At the r2SCAN meta-GGA level, CrAg8 in I4/mmm, No. 139 shows a mean Bader basin volume (Cr) of 13.3 Å³ and a mean Bader basin volume (Ag) of 17.7 Å³.
According to r2SCAN meta-GGA, Ni2FeGa in Fm-3m, No. 225 has a mean Bader basin volume (Ni) of 12.0 Å³, a mean Bader basin volume (Fe) of 10.6 Å³ and a mean Bader basin volume (Ga) of 11.9 Å³.
At the r2SCAN+U+rVV10 level, Cs2CrCl4 (cesium tetrachlorochromate(II)) in I4/mmm, No. 139 shows a mean Bader basin volume (Cs) of 37.1 Å³, a mean Bader basin volume (Cr) of 11.3 Å³ and a mean Bader basin volume (Cl) of 30.7 Å³.
At the r2SCAN meta-GGA level, Na2Ti2Si2O9 in Pbcn, No. 60 shows a mean Bader basin volume (Na) of 7.8 Å³, a mean Bader basin volume (Ti) of 7.0 Å³, a mean Bader basin volume (Si) of 2.8 Å³ and a mean Bader basin volume (O) of 14.4 Å³.